When TaNbMo2 (space group P4/mmm) is calculated with GGA-PBEsol, the compression modulus is 240 GPa.
We ran r²SCAN on Zn4SeTe3 (space group R3m) (remark: without LO-TO splitting) and found that its top zone-centre optical mode is 219 1/cm.
When Tl5GaCl8 (space group F-43m) is calculated with r2SCAN+rVV10, the minimum Ga–Cl interatomic distance is 2.18 Å and the minimum Tl–Cl interatomic distance is 2.97 Å.
We ran r2SCAN+rVV10 on BaSe3 (space group P-42_1m) and found that its energy above hull (E_hull) is 0.0 meV per atom, its energy of cohesion is 3.85 eV/atom and its density is 5.51 g/cc. When it is measured, the density is 5.52 g/cm³ (BaS3 type, X-ray powder diffraction).
When SrMgP3O2N5 (space group P21/c) is calculated with r²SCAN, the theoretical band-gap energy is 4.77 eV.
When rhombohedral In5Cl9(01-12) covered by cubic potassium chloride (110) is calculated with r2SCAN+rVV10 with HSE06 band edges, the valence band offset Ev(KCl) − Ev(In5Cl9) is -0.384 eV and the conduction band offset Ec(KCl) − Ec(In5Cl9) is 2.53 eV.
When Pd3Au4Zn4 (space group Immm) is calculated with r²SCAN, the average Bader volume per Pd atom is 16.3 Å3, the average Bader volume per Au atom is 18.8 Å3 and the average Bader volume per Zn atom is 10.9 Å3.
We ran GGA-PBEsol on SrCaTe2 (space group R-3m) and found that its theoretical Eg (direct) is 2.380 eV.
We ran r²SCAN on a ThRhSn(10-10) slab (space group P-62m) (Sn termination above Rh and, on the other side, ThRhSn termination above Sn) and found that its surface energy γ̄ (mean of top and bottom surfaces) is 1.31 J/m^2 and its mean tensile surface stress τ (in-plane average) is 1.5 N/m.
When the O vacancy in CaBiO(CO3)F (space group Pcca) (Wyckoff position 4d (0.25, 0, 0.0), growth conditions most favorable for the defect) is calculated with r2SCAN with HSE06 band edges (remark: further charges may be stable; The perfect crystal gains by a distortion that a defect or a carrier set off in another calculation, so it is probably unstable at 0 K, and these numbers are for the undistorted form), the defect formation energy E^f for a mid-gap Fermi level is -0.14 eV.
When LaAuAl (space group Pnma) is calculated with r²SCAN, the 450 nm reflectance is 52 %, the 550 nm reflectance is 55 %, the 633 nm reflectance is 53 % and the 650 nm reflectance is 52 %.
When SrCrAsO6 (space group P312) is calculated with HSE, the theoretical Eg (direct) is 2.18 eV.